Calculated properties

Compound & Space group & Case & Functional & Result \\
\hline
antiperovskite Ca3PN & Pnma, no. 62 & - & r2SCAN+rVV10 & net moment 0.00 μB per atom \\
D022 Al3Ti & I4/mmm, no. 139 & +1.5% biaxial strain parallel to (001) & PBE & density of states within about 0.2 eV of the Fermi level 0.474 states/eV per atom; mean Fermi velocity 4.318 10⁵ m/s; energy relative to the unstrained cell 5.909 meV/atom; mean in-plane stress, positive in tension 3.612 GPa \\